PBE0 run on SiGe (space group Ama2, no. 40) finished: theoretical min. direct gap = 1.738 eV
DFT (r2SCAN) run on Sc3Au4Al2 (space group Amm2) finished: density = 9.76 g cm⁻³, formation energy ΔEcp relative to the most competing phases = 19 meV per atom, cohesion energy = 4.48 eV per atom, N(EF) = 0.57 per eV per atom